PBEsol gives h-NSc a unit cell volume of 52.79 Å³ and a number of atoms in the cell of 4. PET-OMAD-S (machine-learned potential) predicts that Au2Ga2ScSr (space group P-3m1) has a unit cell volume of 126.7 Å³ and a number of atoms in the cell of 6.